Calculations on Co₄Ga₂MnV (R3̄m, rhombohedral) with DFT (r2SCAN) yield a net magnetic moment of 0.8 μB per atom. Calculations on AlNbRh₂ (Fm3̄m, cubic) with DFT (LDA) (remark: doubtful) yield a lowest optical phonon at the zone centre (negative if imaginary) of 51.03 cm⁻¹. Calculations on Cu₃Pt₂Sr (P6/mmm, hexagonal) with BEEF-vdW yield an elastic constant C33 of 199.2 GPa, an elastic constant C44 of 46.81 GPa, a Poisson's ratio (Hill average) of 0.309, a longitudinal speed of sound in a polycrystal of 3.884 km/s, a transverse speed of sound in a polycrystal of 2.041 km/s and an elastic Debye temperature of 259.9 K. Calculations on Ag₂AuGe₅P₆ (I4̄2m, tetragonal) with r2SCAN+rVV10 yield a bulk modulus of 80 GPa. With DFT (r2SCAN), we obtain for IrO₆Sc₂ (P4₂/mnm, tetragonal) a thermal pressure at 300 K (a) of 2.2 MPa/K, a thermal pressure at 300 K (b) of 2.2 MPa/K and a thermal pressure at 300 K (c) of 3.4 MPa/K. Calculations on CsRb2VSe4 (I-42m) with r2SCAN+rVV10 yield an electron density of states mass of 1.3 m_e, an effective density of conduction states at 300 K of 3.6e+19 per cm³, a distance to the next conduction band of 0.03 eV, a hole mass of 1.5 m_e, a hole density of states mass of 1.5 m_e and an effective density of valence states at 300 K of 4.4e+19 per cm³. With DFT (r2SCAN), we obtain for Ca₃In₂Y (Pmc2₁, orthorhombic) a width of hyperbolic range of 0.00 eV and a mean interband ε2 from 800 to 2500 nm of 32. With DFT (r2SCAN), we obtain for BaMg₃Rh (Pm3̄m, cubic) an interband ε2 (3 eV) of 10 and an interband ε2 (5 eV) of 3.6. With r2SCAN+rVV10, we obtain for a-Zr-Si-Te-O (cation ratio Zr:Si:Te = 32:17:51) (remark: a learned potential made the glass) a Cahill-Pohl minimum thermal conductivity at 300 K of 0.71 W/(m K), a Cahill-Pohl minimum thermal conductivity at high temperature of 0.75 W/(m K), a longitudinal speed of sound of 3.85 km/s and a transverse speed of sound of 2.16 km/s. With DFT (r2SCAN), we obtain for CuHg2F8 (C2/m) a states at Fermi level with spin-orbit coupling of 0.21 per eV per atom. With DFT (r2SCAN), we obtain for PRuSc (Pnma, orthorhombic) a reflectance (450 nm) of 47 %, a reflectance (550 nm) of 45 %, a reflectance (633 nm) of 48 % and a reflectance (650 nm) of 48 %. With DFT (r2SCAN), we obtain for Au₂LaPt₃ (P6/mmm, hexagonal) a formation energy of -0.7 eV per atom.